Calculated properties

| Crystal | Space group | Case | Functional | Remark | Result |
|---|---|---|---|---|---|
| C30H32N2O8 | P-1 | - | r²SCAN+rVV10 | - | field gradient Vzz (N) 3.42 ×10²¹ V/m²; field gradient's asymmetry (N) 0.98; quadrupole coupling size (N) 1.69 MHz; highest NQR line (N) 1.68 MHz |
| CaZnAsI | R3̄m | - | hybrid DFT (HSE06) | - | computed layer band gap 1.51 eV |
| GeSiO₄ | I4₁md | -3% (001) biaxial strain | PET-OMAD-S (machine-learned potential) | - | volume 8.3 Å³ per atom |
| intermetallic Ta₃ZrW₂ | P4/mmm | +1% [001] uniaxial strain | DFT (r2SCAN) | - | lowest optical phonon at the zone centre (negative if imaginary) 58.62 cm⁻¹ |
| WCoP₂ (tungsten cobalt phosphide) | P6₃/mmc | - | DFT (r2SCAN) | - | interband ε2 (0.5 eV) 2.7; interband ε2 (0.75 eV) 8.4; interband ε2 (1 eV) 21; interband ε2 (1.25 eV) 21; interband ε2 (1.5 eV) 21; interband ε2 (2 eV) 20 |
| 3C-SiC(001) covered by Ti₃Rh₅ | - | - | r²SCAN with HSE06 band edges | this method failed its lab check | electron barrier 0.82 eV; hole barrier 1.40 eV |
| 2H-ZnSe | - | antisite Zn on the Se sublattice, in the growth regime where the defect forms most readily | r²SCAN with HSE06 band edges | - | formation energy with Fermi level at valence band top (charge +2) 0.20 eV; formation energy with Fermi level at valence band top (charge +1) 1.44 eV; formation energy with Fermi level at valence band top (charge 0) 2.90 eV; formation energy with Fermi level at valence band top (charge -1) 4.93 eV; formation energy with Fermi level at valence band top (charge -2) 7.55 eV |
| Ir4InBi12 | Im-3 | - | r²SCAN+rVV10 | - | nearest neighbours (Ir–Bi) 2.72 Å; nearest neighbours (In–Bi) 3.60 Å |
| C10H14Cl2N2O2Pd | P-1 | - | r²SCAN+rVV10 | - | energy above hull 288 meV/atom; cohesive energy 4.48 eV/atom; density 1.98 g/cm³ |
| LaF₃ (lanthanum fluoride) | Pnma | - | DFT (r2SCAN) | - | electron mass (along a) 19 m_e |
| Cr₅SiB₂ | I4/mcm | - | DFT (r2SCAN) | - | shear modulus 160 GPa; Young's modulus 363 GPa; Poisson ratio 0.13; density 6.15 g/cm³; hydrostatic bulk modulus 164 GPa; universal anisotropy index 0.03 |
| NaSbI₄ | P2/c | - | r²SCAN+rVV10 | - | shear modulus 6 GPa; Young's modulus 16 GPa |
| TiNi4Pt | F-43m | - | DFT (r2SCAN) | - | reflectance (450 nm) 64 %; reflectance (550 nm) 63 %; reflectance (633 nm) 63 %; reflectance (650 nm) 63 % |
| Sr₂PO₃N | Pnma | Cl at the O position, Wyckoff position 8d at (0.23, 0.53, 0.33) | hybrid DFT (HSE06) | - | transition level above valence band (+1/-1) 3.26 eV; transition level below conduction band (+1/-1) 1.99 eV |
| Cu2Au3Ga2 | C2/m | - | DFT (r2SCAN) | - | states at the Fermi level 0.28 per eV per atom |
| Hf2CrNi | P4/mmm | - | DFT (r2SCAN) | - | reflectance (450 nm) 46 %; reflectance (550 nm) 48 %; reflectance (633 nm) 52 %; reflectance (650 nm) 51 % |
| BaBi2Ta2O9 | Cmc21 | - | r²SCAN shifted to the HSE06 gap | - | refractive index at long wavelengths 2.19; electronic permittivity 4.82; refractive index at 589 nm 2.26; birefringence at long wavelengths 0.024; birefringence at 589 nm 0.028; Abbe number 27 |
| TiIrZn | Cmcm | - | DFT (r2SCAN) | - | states at the Fermi level per eV per atom of its element (Ti 3d) 0.57; states at the Fermi level per eV per atom of its element (Ir 5d) 0.17; states at the Fermi level per eV per atom of its element (Zn 3d) 0.010 |
| GdPd₂O₄ (gadolinium palladium oxide) | I4₁/a | gap: HSE06 | an index that was given by hand | with an index that was given by hand | mask's difference in best focus between two pitches 8.6 nm; thickness for an optical density of 3 at 193 nm 178 nm; contrast of the mask's dense lines 99.8 %; film's refractive index n at 193 nm 1.50; film's extinction coefficient k at 193 nm 0.60 |
| intermetallic LaCoPd₂Ga₄ | R3̄m | - | DFT (r2SCAN) | - | electrons per atom (filled shells, La 5d) 2.1; band centre from the Fermi level (filled shells, La 5d) -1.99 eV; electrons per atom (filled shells, La 4f) 0.1; band centre from the Fermi level (filled shells, La 4f) -1.43 eV; electrons per atom (filled shells, Co 3d) 7.9; band centre from the Fermi level (filled shells, Co 3d) -2.27 eV |
| intermetallic ZrAgZn₁₇ | R3m | - | DFT (r2SCAN) | - | permittivity at 633 nm (ε1) -2.1; permittivity at 633 nm (ε2) 35 |
| LiCaRuGa3 | R3m | -0.75% biaxial strain in the (0001) plane | DFT (LDA) | - | density of states within about 0.2 eV of the Fermi level 0.616 states/eV per atom |
| intermetallic Dy₃Al₂ | P4₂/mnm | - | DFT (r2SCAN) | 4f moments left out | log moment slope with log volume 0.32; hydrostatic bulk modulus 62.8 GPa |
| LiLa2OsO6 | P21/c | - | DFT (r2SCAN) | - | mean phonon frequency (Li) 336 cm-1; mean phonon frequency (La) 126 cm-1; mean phonon frequency (Os) 190 cm-1; mean phonon frequency (O) 404 cm-1 |